Computed values

According to r²SCAN+U, TmFe2O4 (C2/m) has a shortest Fe–O bond length of 1.96 Å and a shortest Tm–O bond length of 2.24 Å.
According to r²SCAN, CaMgCu2Si2 (P-3m1) has a shortest Cu–Si bond length of 2.39 Å, a shortest Mg–Cu bond length of 2.70 Å and a shortest Ca–Si bond length of 3.10 Å.
According to r²SCAN, Zr3Ni12In (P4/mmm) has a shortest Zr–Ni bond length of 2.59 Å, a shortest Ni–In bond length of 2.62 Å and a nearest-neighbour Ni–Ni distance of 2.62 Å.
According to r²SCAN+U, BaCo2(AsO4)2 (BCAO) (R-3) has a shortest As–O bond length of 1.66 Å, a shortest Co–O bond length of 2.08 Å and a shortest Ba–O bond length of 2.94 Å.
According to r²SCAN, Rb2Ni2PtS4 (Fmmm) has a shortest Ni–S bond length of 2.22 Å, a shortest Pt–S bond length of 2.34 Å and a shortest Rb–S bond length of 3.50 Å.
According to r²SCAN, Nb12Au3Al (Pmmm) has a nearest-neighbour Nb–Nb distance of 2.54 Å, a shortest Nb–Al bond length of 2.86 Å and a shortest Nb–Au bond length of 2.89 Å.
At the r²SCAN level, L11 PtCu shows a shortest Pt–Cu bond length of 2.64 Å.
According to r²SCAN+rVV10, C6H4CaN2O5 (P21/c) has a shortest O–H bond length of 0.96 Å, a shortest C–H bond length of 1.09 Å, a shortest C–O bond length of 1.24 Å, a shortest C–N bond length of 1.33 Å and a shortest Ca–O bond length of 2.30 Å.
According to r²SCAN+rVV10, C10H11N3O2S (Cc) has a shortest H–N bond length of 1.02 Å, a shortest C–H bond length of 1.08 Å, a shortest C–O bond length of 1.23 Å, a shortest C–N bond length of 1.34 Å, a nearest-neighbour C–C distance of 1.39 Å and a shortest C–S bond length of 1.75 Å.
At the r²SCAN+U level, FeWO3F2 (Cmcm) shows a shortest W–O bond length of 1.75 Å, a shortest Fe–O bond length of 1.97 Å and a shortest W–F bond length of 2.12 Å.
At the r²SCAN+rVV10 level, La5As4N (I4) shows a shortest La–N bond length of 2.33 Å and a shortest La–As bond length of 3.00 Å.
At the r²SCAN level, Ca3Fe4P4 (I-43m) shows a shortest Fe–P bond length of 2.23 Å and a shortest Ca–P bond length of 2.93 Å.
According to r²SCAN, UVC2 (Pnma) has a shortest V–C bond length of 2.06 Å and a shortest U–C bond length of 2.38 Å.
According to r²SCAN, Rb2Cu3InF12 (C2/m) has a shortest Cu–F bond length of 1.89 Å, a shortest In–F bond length of 2.03 Å and a shortest Rb–F bond length of 2.90 Å.
According to r²SCAN+rVV10, BaAu3Bi (C2/m) has a nearest-neighbour Au–Au distance of 2.66 Å, a shortest Au–Bi bond length of 2.93 Å and a shortest Ba–Au bond length of 3.33 Å.
According to r²SCAN, Sc7Hf2 (P-31m) has a shortest Sc–Hf bond length of 3.19 Å and a nearest-neighbour Sc–Sc distance of 3.20 Å.